Crystal, Symmetry, Method, Total spin moment [μB/formula unit]
orthorhombic CuHgAlTe₃, No. 20, r2SCAN+rVV10, 0.00
orthorhombic AgBiSe₂, No. 43, r2SCAN+D4, 0.00